r2SCAN run on Co4Ir3 (space group P-1), Mössbauer hyperfine parameters of 193Ir finished: average isomer shift relative to Ir metal = 0.44 mm/s